Calculated properties

When Pb3Mg2S5 in C2/m (in the unit cell of Pb3Cd2S5) is calculated with N12, the computed smallest direct gap is 1.551 eV. We ran DFT (r2SCAN) on ScAg2Zn6 in Immm and found that its energy of formation is -0.11 eV per atom. We ran DFT (r2SCAN) on LaAuO in P4/nmm and found that its hole mass (in the ab plane) is 2.4 m_e and its hole mass (along c) is 0.26 m_e. We ran r²SCAN with HSE06 band edges on the point defect V_Sn in tetragonal strontium stannate and found that its unpaired electrons (charge +3) is 1, its unpaired electrons (charge +2) is 0.00, its unpaired electrons (charge +1) is 1, its unpaired electrons (charge 0) is 0.00 and its unpaired electrons (charge -1) is 1.